Simulation summary

Within r²SCAN+rVV10, the (110) surface of Al2BiSb (I-42d) (ending in Al2BiSb over Al2BiSb) is found to have a surface LUMO depth below the bulk conduction band minimum of 0.35 eV and an isotropic surface stress f (tensile positive) of 0.6 N/m.

A (001)-oriented surface of Ho₂Zn(SO₄)₂(TeO₃)₂ (P-1) (outermost layer Ho, subsurface O) was studied in r2SCAN (remark: 4f levels left out), where its surface LUMO depth below the bulk conduction band minimum equals 0.20 eV and its isotropic surface stress f (tensile positive) equals 0.8 N/m.

The (101) surface of BaBiO2Cl (Cmcm) (ending in O over BaBiCl) was studied in r2SCAN, where its surface LUMO depth below the bulk conduction band minimum equals 0.52 eV and its isotropic surface stress f (tensile positive) equals 0.4 N/m.

Within r2SCAN, a (101)-oriented surface of MgZnZrO₄ (Imma) (outermost layer a half layer of Mg, subsurface Zn) is found to have a surface LUMO depth below the bulk conduction band minimum of 0.58 eV and an isotropic surface stress f (tensile positive) of -1.6 N/m.

A (100)-oriented surface of Y₂BiGaS₆ (P2₁/m) (outermost layer Bi, subsurface a half layer of S and S) was studied in r²SCAN+rVV10, where its surface LUMO depth below the bulk conduction band minimum equals 1.55 eV and its isotropic surface stress f (tensile positive) equals -0.2 N/m.

Within r2SCAN, a (110)-oriented surface of Rb₂In₃ (I4/mmm) (outermost layer a half layer of Rb, subsurface In) is found to have a surface LUMO depth below the bulk conduction band minimum of 0.15 eV and an isotropic surface stress f (tensile positive) of 0.6 N/m.

Within r2SCAN, the (100) surface of ZnBe3Te4 (P-43m) (ending in half a plane of Be over 2 Te) is found to have a surface LUMO depth below the bulk conduction band minimum of 0.28 eV and an isotropic surface stress f (tensile positive) of -0.5 N/m.

Within r²SCAN+U, a (001)-oriented surface of trirutile Cr₂WO₆ (outermost layer CrO₂, subsurface WO₂) is found to have a surface LUMO depth below the bulk conduction band minimum of 0.42 eV and an isotropic surface stress f (tensile positive) of -0.1 N/m.

Within r²SCAN+rVV10, a (110)-oriented surface of Al₂TeS₂ (I4₁md) (outermost layer S, subsurface Al) is found to have a surface LUMO depth below the bulk conduction band minimum of 0.37 eV and an isotropic surface stress f (tensile positive) of -0.3 N/m.